{"compound": "rock-salt-derived Mg2NbN3", "space_group": "C2/m", "method": "r2SCAN", "volume of the conventional unit cell (Z = 4) [Å³]": 249.8, "volume per atom [Å³]": 10.41}
{"compound": "orthorhombic Cu2ZnSiTe2S2", "space_group": "Fmm2", "method": "r²SCAN+rVV10", "volume of the conventional unit cell [Å³]": 695.0, "number of atoms in the cell": 32}
{"compound": "Ni9InSn2", "space_group": "P4/mmm", "method": "r2SCAN", "remark": "doubtful", "volume of the conventional unit cell (Z = 1) [Å³]": 151.5, "volume per atom [Å³]": 12.62}
{"compound": "LaThBeSi3", "space_group": "C2221", "method": "r²SCAN+rVV10", "volume of the conventional unit cell (24 atoms) [Å³]": 480.5}
{"compound": "BaO3", "space_group": "P-421m", "method": "r²SCAN+rVV10", "volume of the conventional unit cell (8 atoms) [Å³]": 114.2}
{"compound": "cubic SrZrO3", "method": "MACE-MPA-0 (machine-learned potential)", "volume of the conventional unit cell [Å³]": 73.90, "number of atoms in the cell": 5}
{"compound": "tetragonal IrRhSn4 intermetallic", "space_group": "P4/mmm", "method": "PET-OMat-S (machine-learned potential)", "volume of the conventional unit cell [Å³]": 132.5, "number of atoms in the cell": 6}
{"compound": "rhombohedral SiSbS3", "space_group": "R-3", "method": "r²SCAN+D3(BJ)", "volume of the conventional unit cell (hexagonal axes) [Å³]": 695.6, "number of formula units Z": 6}